Task: estimate the DFT-r2SCAN result for CFe$_{7}$Zn [I-4m2].
Answer: density 7.60 g/cm³, energy above competing phases 70 meV/atom, cohesive energy 4.57 eV/atom and states at Fermi level 0.44 per eV per atom

Q: What does r2SCAN+D3(BJ) give for ClO$_{3}$Rb [R3m]?
A: The calculated band gap is 5.67 eV.

Task: estimate the DFT-PBEsol result for matlockite-type BaClF [P4/nmm].
Answer: lattice constant a 4.359 Å, lattice constant c 7.188 Å, density 4.664 g/cm³ and mean distance to the nearest neighbour 2.815 Å
Measurements on it find a = 4.394 Å (PbFCl type) and a density of 4.51 g/cm³ (tetragonal, 291 K).

Q: What does DFT-PBEsol give for matlockite-type BaFI (remark: doubtful)?
A: The hole mass (harmonic mean over directions) is 0.861 m_e.